DFT results

r2SCAN0+SOC gives BeCd₂Zn₅Se₈ (R3m) a theoretical minimum vertical band gap of 2.759 eV.